Simulation summary

cubic CsCdCl3 [Pm-3m]
functional: r²SCAN+rVV10
energy above hull (E_hull): 0.0 meV per atom
E_coh: 3.07 eV atom⁻¹
ρ: 4.11 g cm⁻³
measured: CsCdCl3 (P63/mmc): density = 3.96 g/cm³ (single crystal, measured density)

LiUF4 [C2/c]
functional: r²SCAN+U
energy above hull (E_hull): 48 meV per atom
ρ: 6.51 g cm⁻³

FrCoTaO2F4 [C2]
functional: r²SCAN+U
energy above hull (E_hull): 0.0 meV per atom
ρ: 6.35 g cm⁻³
DFT+SOC formation energy: -2.960 eV atom⁻¹

Ba4Tb2Cd3S10 [Cmc21]
functional: r²SCAN+rVV10
remark: 4f levels left out
energy above hull (E_hull): 8 meV per atom
ρ: 5.11 g cm⁻³